DFT results

Q: What does hybrid DFT (HSE06) give for double perovskite Ca2FeSbO6 (remark: not the ground state)?
A: The calculated widest gap near the Fermi level is 3.144 eV, the calculated gap between filled and empty levels is 3.144 eV and the largest spin moment on one atom is 4.230 μB.

Q: What does DFT (r2SCAN) give for orthorhombic Cu2SiSe3 (space group Cmc21)?
A: The bulk modulus is 72 GPa.

Q: What does DFT (r2SCAN) give for tetragonal Ni2Pt9Zn (space group P4/mmm)?
A: The states at the Fermi level is 1.06 per eV per atom.

Q: What does r2SCAN+rVV10 give for the Tl (0001)/single-layer Sb2Te3 contact?
A: The unrelaxed work of separation is 0.518 J/m², the spacing is 3.00 Å and the work function of the contact is 3.63 eV.

Q: What does DFT (r2SCAN) give for orthorhombic Ti4Mo3Rh (space group Pmmm)?
A: The mean Bader basin volume (Ti) is 10.2 Å³, the mean Bader basin volume (Mo) is 20.4 Å³ and the mean Bader basin volume (Rh) is 21.1 Å³.

Task: estimate the DFT (r2SCAN) result for monoclinic Li4ScSbO6 (space group C2).
Answer: quadrupole coupling size (Sb) 16.4 MHz and highest NQR line (Sb) 4.55 MHz

Q: What does DFT (PBEsol) give for tetragonal ordered Sr0.5Ba0.5TiN2 (space group P4mm) (remark: doubtful)?
A: The mean electronic relative permittivity is 10.86 and the long-wavelength refractive index (mean over directions) is 3.295.

Q: What does DD-RSH-CAM give for Zn_N in wurtsalt ZnZrN2 (Wyckoff 1c, x = 2/3, y = 1/3, z = 0.19)?
A: The transition level above valence band (+3/+2) is 2.71 eV, the transition level below conduction band (+3/+2) is 0.68 eV, the transition level above valence band (-1/-2) is 2.89 eV, the transition level below conduction band (-1/-2) is 0.50 eV, the transition level above valence band (-2/-3) is 3.16 eV and the transition level below conduction band (-2/-3) is 0.23 eV.

Q: What does DFT (r2SCAN) give for RhPtNi2 (space group I-4m2)?
A: The volume is 12.8 Å³ per atom.

Q: What does DFT (r2SCAN) give for orthorhombic Sc3Al2B2 (space group Cmmm)?
A: The states at the Fermi level per eV per atom of its element (Sc 3d) is 0.49, the states at the Fermi level per eV per atom of its element (Al 3p) is 0.13 and the states at the Fermi level per eV per atom of its element (B 2p) is 0.12.

Q: What does r2SCAN+rVV10 with HSE06 band edges give for Sn on In's site in SrIn2S4 (space group Fddd) (site 32h at 0.12 0.25 0.49, in the growth that favours it most)?
A: The formation energy with Fermi level in mid gap is 0.11 eV.

Q: What does hybrid DFT (HSE06) give for RbTbCdBr6 (space group P-31c) (remark: 4f levels left out)?
A: The calculated band gap is 4.66 eV.